Calculated properties

| compound | space group | functional | result |
|---|---|---|---|
| RbMgMnCl5 | C2/c | r2SCAN+U+rVV10 | electron mass (along c) 1.9 m_e; electron mass (along b) 3.4 m_e; electron mass (normal to the bc plane) 4.4 m_e |
| AgNpCl6 | R-3 | r2SCAN+rVV10 | electron mass (in the ab plane) 4.9 m_e; electron mass (along c) 9.2 m_e |
| C16H14O6 | Pba2 | r2SCAN+rVV10 | electron mass (along b) 4.9 m_e; electron mass (along c) 5.3 m_e; electron mass (along a) 22 m_e |
| K2Co2PdSe4 | Fmmm | DFT-r2SCAN | electron mass (along a) 0.50 m_e; electron mass (along c) 0.96 m_e; electron mass (along b) 2.0 m_e |
| Li4VN3 | Ibca | DFT-r2SCAN | electron mass (along a) 0.77 m_e; electron mass (along c) 2.9 m_e; electron mass (along b) 3.4 m_e |
| K2Na3OsO6 | C2/m | DFT-r2SCAN | electron mass (at 18° from c) 2.9 m_e; electron mass (at 18° from the normal to the bc plane) 5.7 m_e |
| FrNaCl2 | P4/nmm | r2SCAN+rVV10 | electron mass (in the ab plane) 0.37 m_e; electron mass (along c) 0.38 m_e |
| Ba2BiScO5 | Cmc2_1 | DFT-r2SCAN | electron mass (along a) 0.42 m_e; electron mass (along b) 2.8 m_e; electron mass (along c) 4.0 m_e |
| Ba2PoO | P4/nmm | r2SCAN+rVV10 | electron mass (in the ab plane) 0.28 m_e; electron mass (along c) 0.98 m_e |
| CaLaMnRuO6 | Pc | r2SCAN+U | electron mass (at 18° from the normal to the ab plane) 0.48 m_e; electron mass (along b) 0.90 m_e; electron mass (at 18° from a) 3.3 m_e |
| RaMgS2 | Pmmn | r2SCAN+rVV10 | electron mass (along a) 0.33 m_e; electron mass (along b) 0.47 m_e; electron mass (along c) 0.80 m_e |
| Cs2Tb6N2Te7 | C2/m | r2SCAN+rVV10 | electron mass (along b) 0.19 m_e; electron mass (at 13° from a) 1.3 m_e; electron mass (at 13° from the normal to the ab plane) 1.6 m_e |